Formula	Space group	System	Theory	Result
β-MoB2	R-3m	+1% biaxial strain in the (0001) plane	DFT-r2SCAN	ρλ along the c-axis 7.035 10⁻¹⁶ Ω m²; total energy per atom referenced to zero strain 3.598 meV per atom; average in-plane stress (tensile positive) 6.049 GPa
TiWCN	P4/mmm	-	DFT-r2SCAN	ρλ along the c-axis 5.018 10⁻¹⁶ Ω m²
alpha-Ta2C	-	-3.6% (0001) biaxial strain	DFT-PBEsol	ρλ along the c-axis 23.72 10⁻¹⁶ Ω m²; total energy per atom referenced to zero strain 69.42 meV per atom; average in-plane stress (tensile positive) -23.99 GPa
RbN2	I4/mmm	at the lattice parameters of RbO2	DFT-PBEsol	ρλ along the c-axis 10.48 10⁻¹⁶ Ω m²
AlB2-type TiB2	P6/mmm	-4.5% biaxial strain in the (0001) plane, other dimensions held	DFT-r2SCAN	ρλ along the c-axis 22.34 10⁻¹⁶ Ω m²; total energy per atom referenced to zero strain 88.65 meV per atom; average in-plane stress (tensile positive) -40.95 GPa
Nb2VCN2	P-6m2	-	DFT-r2SCAN	ρλ along the c-axis 73.17 10⁻¹⁶ Ω m²
L11 PtCu	-	under 20 GPa	DFT-PBEsol	ρλ along the c-axis 13.83 10⁻¹⁶ Ω m²
CoAl4	I4/m	-	DFT-r2SCAN	ρλ along the c-axis 9.835 10⁻¹⁶ Ω m²